Simulation summary

Q: What does r2SCAN give for Ni3Cu2Ge [No. 65]?
A: The magnitude of e²qQ/h at the Ge site is 11.5 MHz and the highest ν_NQR(Ge) is 1.75 MHz.

Task: estimate the r2SCAN+rVV10 result for Gd(NO3)3 [P21/c].
Answer: average atomic basin volume of gadolinium from Bader analysis 13.8 Å3, average atomic basin volume of nitrogen from Bader analysis 5.7 Å3 and average atomic basin volume of oxygen from Bader analysis 14.5 Å3

Task: estimate the r2SCAN result for the (100) surface of Sc2AuGa2 [P4/mbm] (ending in half a plane of Au over Ga).
Answer: change in distance of the outermost Au atoms from the slab midplane on relaxation -0.34 Å

Q: What does r2SCAN shifted to the HSE06 gap give for BaGd2O4 [Pnma]?
A: The direct-transition absorption onset at α = 1 × 10⁴ cm⁻¹ is 4.99 eV, the computed offset of the absorption onset above the band gap is 0.31 eV, the direct-transition absorption onset at α = 10 × 10⁴ cm⁻¹ is 5.91 eV, the direct-transition absorption coefficient α(589 nm) is 0.00 per μm and the maximum theoretical PV efficiency for a 0.5-micrometer-thick absorber (direct absorption only) is 0.0 %.